First-principles data

RPA, on RPBE's structures run on Ti₂CO (space group R3̄m), (101̄4) face, sites: 1 finished: hydrogen adsorption energy in the random phase approximation = 0.05 eV